{"formula": "tetragonal Zr₂NbGa", "sg": "P4/mmm", "xc": "DFT-r2SCAN", "mean Bader charge (Zr) [e]": 0.88, "mean Bader charge (Nb) [e]": -0.44, "mean Bader charge (Ga) [e]": -1.33}